Calculated properties

r2SCAN with spin–orbit coupling run on SrCaSi in Pnma, holes (remark: The undoped crystal's own electrons and holes change the coefficient by 10 μV/K or more up to 10¹⁸ per cm³ at 600 K and up to 10¹⁹ at 900 K, and the second set's often at heavier doping and lower temperature too. Those values, of which some even have their sign reversed, hang on the gap, and on giving electrons and holes the same relaxation time. r2SCAN usually makes a gap too narrow) finished: maximum S²σ/τ at 300 K = 13 ×10¹⁰ W/(m K² s), maximum S²σ/τ at 600 K = 25 ×10¹⁰ W/(m K² s), maximum S²σ/τ at 900 K = 33 ×10¹⁰ W/(m K² s)